MgNiP2O7 (C2) by PBEsol+U → strongest IR peak position 1051 cm⁻¹, band strength A of the most intense IR absorption 1906 km/mol, ΣI_IR 8625 km/mol, frequency of the highest polar LO mode 1203 cm⁻¹